According to DFT (r2SCAN), monoclinic Al1 Ga1 La1 O6 Sm1 [Pc] has a unit cell volume of 222.8 Å³ and a number of formula units Z of 2.